Computed values

[G₀W₀@r2SCAN] RbMgVO4 (space group Pnma), start: r²SCAN: min. E_g^dir (G0W0, r2SCAN start) = 6.79 eV, E_g,dir − E_g (G0W0 on r2SCAN) = 0.00 eV
[G₀W₀@r2SCAN] Sc(C2H3O3N2)(OH)F (space group No. 4), start: r²SCAN: min. E_g^dir (G0W0, r2SCAN start) = 8.10 eV, E_g,dir − E_g (G0W0 on r2SCAN) = 0.00 eV